Calculated properties

Calculations on tetragonal FrMoF<sub>4</sub> (P4/mbm) with r2SCAN+U yield a zz component of the Fr electric-field-gradient tensor in its principal axis system of 7.51 ×10²¹ V/m², a Fr-site field-gradient asymmetry parameter of 0.15, a zz component of the Mo electric-field-gradient tensor in its principal axis system of -9.76 ×10²¹ V/m², a Mo-site field-gradient asymmetry parameter of 0.00, a Mo quadrupolar coupling magnitude of 5.19 MHz and a frequency of the uppermost Mo NQR line of 1.56 MHz.

With DFT (r2SCAN), we obtain for monoclinic SrAu<sub>3</sub>In<sub>6</sub> (P2<sub>1</sub>/m) a zz component of the Sr electric-field-gradient tensor in its principal axis system of 4.64 ×10²¹ V/m², a Sr-site field-gradient asymmetry parameter of 0.41, a Sr quadrupolar coupling magnitude of 34.2 MHz and a frequency of the uppermost Sr NQR line of 5.63 MHz.

Calculations on SrAsSe3 (P21/c) with r2SCAN+rVV10 yield a zz component of the Sr electric-field-gradient tensor in its principal axis system of -2.40 ×10²¹ V/m², a Sr-site field-gradient asymmetry parameter of 0.42, a Sr quadrupolar coupling magnitude of 17.7 MHz, a frequency of the uppermost Sr NQR line of 2.90 MHz, a zz component of the As electric-field-gradient tensor in its principal axis system of -1.04 ×10²¹ V/m² and an As-site field-gradient asymmetry parameter of 0.86.

With DFT (r2SCAN), we obtain for cubic silver hexafluorophosphate (Fm-3m) a zz component of the Ag electric-field-gradient tensor in its principal axis system of 0.00 ×10²¹ V/m², a zz component of the P electric-field-gradient tensor in its principal axis system of 0.00 ×10²¹ V/m², a zz component of the F electric-field-gradient tensor in its principal axis system of 20.9 ×10²¹ V/m² and a F-site field-gradient asymmetry parameter of 0.00.

Calculations on rhombohedral Sr<sub>2</sub>NiZn (R3m) with r2SCAN+rVV10 yield a zz component of the Ni electric-field-gradient tensor in its principal axis system of 2.59 ×10²¹ V/m², a Ni-site field-gradient asymmetry parameter of 0.00, a Ni quadrupolar coupling magnitude of 10.1 MHz, a frequency of the uppermost Ni NQR line of 5.06 MHz, a zz component of the Zn electric-field-gradient tensor in its principal axis system of 6.30 ×10²¹ V/m² and a Zn-site field-gradient asymmetry parameter of 0.00.

With r2SCAN+rVV10, we obtain for orthorhombic LiPaSnSe<sub>4</sub> (Imma) a zz component of the Li electric-field-gradient tensor in its principal axis system of 0.036 ×10²¹ V/m², a Li-site field-gradient asymmetry parameter of 0.09, a Li quadrupolar coupling magnitude of 0.034 MHz, a frequency of the uppermost Li NQR line of 0.017 MHz, a zz component of the Sn electric-field-gradient tensor in its principal axis system of 2.94 ×10²¹ V/m² and a Sn-site field-gradient asymmetry parameter of 0.16.

With DFT (r2SCAN), we obtain for La2Ag3 (Fdd2) a zz component of the La electric-field-gradient tensor in its principal axis system of 5.40 ×10²¹ V/m², a La-site field-gradient asymmetry parameter of 0.59, a La quadrupolar coupling magnitude of 26.9 MHz and a frequency of the uppermost La NQR line of 5.55 MHz.

Calculations on LaMg9Ni3 (C2/m) with DFT (r2SCAN) yield a zz component of the La electric-field-gradient tensor in its principal axis system of 6.98 ×10²¹ V/m², a La-site field-gradient asymmetry parameter of 0.03, a La quadrupolar coupling magnitude of 34.8 MHz and a frequency of the uppermost La NQR line of 7.45 MHz.

Calculations on tetragonal Mn<sub>2</sub>FeRh<sub>9</sub> (P4/mmm) with DFT (r2SCAN) yield a zz component of the Mn electric-field-gradient tensor in its principal axis system of -0.70 ×10²¹ V/m², a Mn-site field-gradient asymmetry parameter of 0.00, a Mn quadrupolar coupling magnitude of 5.61 MHz, a frequency of the uppermost Mn NQR line of 1.68 MHz, a zz component of the Fe electric-field-gradient tensor in its principal axis system of -1.08 ×10²¹ V/m² and a Fe-site field-gradient asymmetry parameter of 0.00.

With r2SCAN+U, we obtain for rhombohedral AgPuCl<sub>6</sub> (R-3) a zz component of the Ag electric-field-gradient tensor in its principal axis system of -0.97 ×10²¹ V/m², an Ag-site field-gradient asymmetry parameter of 0.00, a zz component of the Cl electric-field-gradient tensor in its principal axis system of 11.6 ×10²¹ V/m², a Cl-site field-gradient asymmetry parameter of 0.29, a Cl quadrupolar coupling magnitude of 22.8 MHz and a frequency of the uppermost Cl NQR line of 11.6 MHz.

Calculations on Ba2Cr2OSe2F2 (I4/mmm) with DFT (r2SCAN) yield a zz component of the Se electric-field-gradient tensor in its principal axis system of -0.91 ×10²¹ V/m², a Se-site field-gradient asymmetry parameter of 0.00, a zz component of the F electric-field-gradient tensor in its principal axis system of 1.21 ×10²¹ V/m² and a F-site field-gradient asymmetry parameter of 0.00.

Calculations on monoclinic AlAsS<sub>3</sub> (C2/m) with r2SCAN+rVV10 yield a zz component of the Al electric-field-gradient tensor in its principal axis system of 1.26 ×10²¹ V/m², an Al-site field-gradient asymmetry parameter of 0.19, an Al quadrupolar coupling magnitude of 4.47 MHz, a frequency of the uppermost Al NQR line of 1.33 MHz, a zz component of the As electric-field-gradient tensor in its principal axis system of -19.3 ×10²¹ V/m² and an As-site field-gradient asymmetry parameter of 0.18.